DFT results

r2SCAN meta-GGA gives InPd₂Tm₂ (P4/mbm, tetragonal) a L* value of 76, a redness (a*) of 2, a b* of 2 and a CIELAB chroma of 3.
r2SCAN meta-GGA predicts that GaIr₃W₂ (P4/mmm, tetragonal) has a L* value of 80, a redness (a*) of 0.00, a b* of 0.00 and a CIELAB chroma of 0.00.
r2SCAN meta-GGA gives Mg3PdAu2Ga3 (P-62m) a L* value of 82, a redness (a*) of 9, a b* of -2 and a CIELAB chroma of 9.
r2SCAN meta-GGA predicts that MgNi₂P₂ (I4/mmm, tetragonal) has a L* value of 69, a redness (a*) of 1, a b* of -3 and a CIELAB chroma of 4.
r2SCAN meta-GGA predicts that Al₅Fe (Pmma, orthorhombic) has a L* value of 83, a redness (a*) of 1, a b* of -4 and a CIELAB chroma of 4.
r2SCAN meta-GGA gives TiAgAl2 (P4/mmm) a L* value of 77, a redness (a*) of 0.00, a b* of 2 and a CIELAB chroma of 2.
r2SCAN meta-GGA gives Ba₃Pt₄Zn₇ (C2/m, monoclinic) a L* value of 79, a redness (a*) of -3, a b* of 8 and a CIELAB chroma of 8.
r2SCAN meta-GGA predicts that AsMgPd₃ (C2/m, monoclinic) has a L* value of 81, a redness (a*) of 1, a b* of 3 and a CIELAB chroma of 3.
r2SCAN meta-GGA predicts that Sc5Ru4Zn (P4/mmm) has a L* value of 71, a redness (a*) of -4, a b* of 1 and a CIELAB chroma of 4.
r2SCAN meta-GGA predicts that CoHfPt₂ (I4/mmm, tetragonal) has a L* value of 76, a redness (a*) of 0.00, a b* of -1 and a CIELAB chroma of 1.
r2SCAN meta-GGA predicts that Ti6Al2O (P-3m1) has a L* value of 78, a redness (a*) of 2, a b* of 4 and a CIELAB chroma of 5.
r2SCAN meta-GGA gives BaAuGa2 (Cmcm) a L* value of 75, a redness (a*) of 1, a b* of 2 and a CIELAB chroma of 2.
r2SCAN meta-GGA gives NbPd₂Rh₂ (Cmcm, orthorhombic) a L* value of 84, a redness (a*) of 0.00, a b* of -2 and a CIELAB chroma of 2.
r2SCAN meta-GGA gives CsHg₃Pd (Pm3̄m, cubic) a L* value of 67, a redness (a*) of 9, a b* of -10 and a CIELAB chroma of 13.
r2SCAN meta-GGA gives Au₅Mg₄Sb (P4/mmm, tetragonal) a L* value of 91, a redness (a*) of 0.00, a b* of 1 and a CIELAB chroma of 1.
r2SCAN+rVV10 gives Ta2CSe2 (P-3m1) a L* value of 65, a redness (a*) of 9, a b* of 3 and a CIELAB chroma of 10.
r2SCAN meta-GGA predicts that CCo₂LaSn₂Y (Cm, monoclinic) has a L* value of 73, a redness (a*) of 1, a b* of 2 and a CIELAB chroma of 2.
r2SCAN meta-GGA predicts that LaMg5Rh6 (Cmmm) has a L* value of 80, a redness (a*) of 0.00, a b* of 4 and a CIELAB chroma of 4.
r2SCAN meta-GGA gives CoFe₅Pt₂ (I4/mmm, tetragonal) a L* value of 80, a redness (a*) of 2, a b* of 2 and a CIELAB chroma of 3.
r2SCAN meta-GGA gives Sr2Cu4GeSi3 (P-4m2) a L* value of 78, a redness (a*) of 2, a b* of 25 and a CIELAB chroma of 25.
r2SCAN meta-GGA gives Ba₅LaPd₄ (C2/m, monoclinic) a L* value of 71, a redness (a*) of 1, a b* of 6 and a CIELAB chroma of 6.
r2SCAN meta-GGA gives Hg₃Sr (P6₃/mmc, hexagonal) a L* value of 77, a redness (a*) of 5, a b* of -7 and a CIELAB chroma of 9.
r2SCAN meta-GGA gives Ag₂In₃La (C2/m, monoclinic) a L* value of 83, a redness (a*) of 2, a b* of 3 and a CIELAB chroma of 4.
r2SCAN meta-GGA predicts that Cu₂NbZn (P4/mmm, tetragonal) has a L* value of 76, a redness (a*) of 5, a b* of -1 and a CIELAB chroma of 5.
r2SCAN meta-GGA predicts that Rh9IrZn2 (P4/mmm) has a L* value of 90, a redness (a*) of 1, a b* of 4 and a CIELAB chroma of 4.
r2SCAN meta-GGA predicts that Ca₅Cu₂Sn₅ (Immm, orthorhombic) has a L* value of 74, a redness (a*) of 0.00, a b* of -5 and a CIELAB chroma of 5.
r2SCAN meta-GGA gives TiGa6 (P63/mmc) a L* value of 83, a redness (a*) of -2, a b* of 2 and a CIELAB chroma of 3.
r2SCAN+rVV10 gives In₃Se (Cmmm, orthorhombic) a L* value of 78, a redness (a*) of 5, a b* of -5 and a CIELAB chroma of 7.
r2SCAN meta-GGA predicts that Ba₃Ga₃Ge₂ (Cmcm, orthorhombic) has a L* value of 73, a redness (a*) of 0.00, a b* of 0.00 and a CIELAB chroma of 0.00.
r2SCAN meta-GGA gives Ag₂La₈Pd (C2/m, monoclinic) a L* value of 85, a redness (a*) of -2, a b* of 7 and a CIELAB chroma of 7.
r2SCAN meta-GGA gives Pd₁₅SbY₄ (P4/mmm, tetragonal) a L* value of 75, a redness (a*) of 1, a b* of -7 and a CIELAB chroma of 7.
r2SCAN meta-GGA predicts that GaScZn₄ (P6/mmm, hexagonal) has a L* value of 83, a redness (a*) of 1, a b* of 1 and a CIELAB chroma of 1.